Computed values

r²SCAN+D4, harmonic, at constant volume gives silicon monoselenide (SiSe) (space group Cmc21) a Cv (r2SCAN, harmonic, T = 298 K) of 43.0 J/(mol K).

r²SCAN, harmonic, at constant volume gives Fe4Be21B3 (space group R-3m) a Cv (r2SCAN, harmonic, T = 298 K) of 445 J/(mol K).

r²SCAN, harmonic, at constant volume predicts that Hf3CdB4 (space group P-6m2) has a Cv (r2SCAN, harmonic, T = 298 K) of 145.6 J/(mol K).

r²SCAN, harmonic, at constant volume gives Ba3Ru2O7 (space group I4/mmm) a Cv (r2SCAN, harmonic, T = 298 K) of 254 J/(mol K).

r²SCAN, harmonic, at constant volume predicts that Rh3B2 (space group R-3c) has a Cv (r2SCAN, harmonic, T = 298 K) of 100.5 J/(mol K).

r²SCAN+rVV10, harmonic, at constant volume predicts that CuHg2GaSe4 (space group I-4) has a Cv (r2SCAN, harmonic, T = 298 K) of 191.2 J/(mol K).

r²SCAN+rVV10, harmonic, at constant volume gives SrW4O12 (space group Im-3m) a Cv (r2SCAN, harmonic, T = 298 K) of 316 J/(mol K).

r²SCAN, harmonic, at constant volume predicts that TiNi4H (space group Cmmm) has a Cv (r2SCAN, harmonic, T = 298 K) of 124.2 J/(mol K).

r²SCAN, harmonic, at constant volume predicts that Pd6Ag5Zn (space group P4/mmm) has a Cv (r2SCAN, harmonic, T = 298 K) of 288 J/(mol K).

r²SCAN, harmonic, at constant volume predicts that MgHf3N4 (space group Pm-3m) has a Cv (r2SCAN, harmonic, T = 298 K) of 153.6 J/(mol K).

r²SCAN, harmonic, at constant volume gives SrO2 (space group P1) a Cv (r2SCAN, harmonic, T = 298 K) of 62.1 J/(mol K). In the lab, SrO2 (I4/mmm) shows a heat capacity of 16.5 cal/(mol K) (298.15 K).

r²SCAN, harmonic, at constant volume gives Ti8N5 (space group R-3m) a Cv (r2SCAN, harmonic, T = 298 K) of 244 J/(mol K).